Computed values

Calculations on NbVCl6 (R-3, rhombohedral) with r²SCAN+U yield a density ρ of 3.20 g/cm^3 and a formation energy with respect to competing phases of 77 meV atom⁻¹.
With r²SCAN+U, we obtain for SrSmFeO4 (I4mm, tetragonal) (remark: 4f levels left out) a theoretical minimum vertical gap between the valence and conduction bands of 2.65 eV.
With r²SCAN+rVV10, we obtain for Ra2TlN (Cmcm, orthorhombic) a density ρ of 8.67 g/cm^3, a formation energy with respect to competing phases of 73 meV atom⁻¹, an energy of cohesion of 3.02 eV/atom and a DOS(EF) of 0.40 per eV per atom.
With HSE06, we obtain for Cs2ThO3 (cesium thorate) (Cmc2_1, orthorhombic) a theoretical minimum vertical gap between the valence and conduction bands of 4.04 eV.
With PBE, we obtain for PbTiO3 (P4mm) (at 12 GPa) (remark: doubtful) an effective mass of electrons of 0.70 mₑ.
With PET-OMAD-S (machine-learned potential), we obtain for D022 niobium trialuminide (I4/mmm, tetragonal) an incompressibility of 115 GPa.
With r²SCAN, we obtain for B2 YPd a flat-surface absorptance averaged over the solar spectrum of 39 %, a −ε1/ε2 at 633 nm of 0.73, a reflectance R at λ = 633 nm of 61 %, a visible light transmission (VLT) at 10 nm film thickness of 49 %, a reflectance contrast between polarisations at 633 nm of 0 points and an ωp,mid/ωp,max (principal values) of 1.
With r²SCAN+U, we obtain for KV2O5 (Cmme, orthorhombic) a ΔHf of -2.42 eV/atom.
Calculations on a (31-3)-oriented surface of HfZr2 (C2/m, monoclinic) with r²SCAN yield a workfunction of 3.84 eV.
Calculations on KWO2N (Pma2, orthorhombic) with r²SCAN+rVV10 yield a density ρ of 7.23 g/cm^3, a formation energy with respect to competing phases of 81 meV atom⁻¹, an energy of cohesion of 5.71 eV/atom and a DOS(EF) of 0.02 per eV per atom.
With PBE, we obtain for Mg3Ni2AuH3 (Pmmm, orthorhombic) a net magnetic moment μ of 0.00 Bohr magnetons per atom.
Calculations on LaRhIn5 (P4/mmm, tetragonal) with r²SCAN yield a maximum zone-center phonon frequency without the nonanalytic correction of 179 cm⁻¹, a lowest optical phonon frequency of 64 cm⁻¹ and a La vibrational wavenumber (in phase with its own images) of 118 cm⁻¹.